Q: What does HSE (33% exact exchange) defect energies with mass action give for CuInSe2 with 30% CuGaSe2, doped with 10^17 cm⁻³ Zn, grown at 600 °C with anion share 1 and copper share 1 (remark: in holes, at the solubility limit)?
A: The log10 of the doping limit per cm³ is 19.71.

Q: What does VASP (PBEsol with hybrid band edges) give for GaAs with a GaP content of 40% and magnesium doping of 10^17.9 cm⁻³, for a growth temperature of 1000 °C and an anion share of 0.7 (remark: in holes, at the solubility limit)?
A: The log10 of the doping limit per cm³ is 18.90.

Task: estimate the HSE06 defect energies in mass action result for a 4H-SiC crystal grown in hydrogen (10^−1 bar, 2200 °C, anion share 1) with Al incorporated at 10^20.4 cm⁻³ and then heat-treated at 1200 °C (remark: hydrogen from H2 or its compound with the anion, whichever gives it the lower chemical potential; in holes, at the solubility limit).
Answer: log10 of the doping limit per cm³ 19.38

Q: What does our DFT code (r2SCAN) give for GaAs doped to 10^16.4 cm⁻³ with magnesium, grown at 600 °C in 10^−1 bar of hydrogen with the anion chemical potential a fraction 0.2 of the way from the anion-poor to the anion-rich limit, and subsequently annealed at 400 °C (remark: in holes, at the solubility limit)?
A: The log10 of the doping limit per cm³ is 18.60.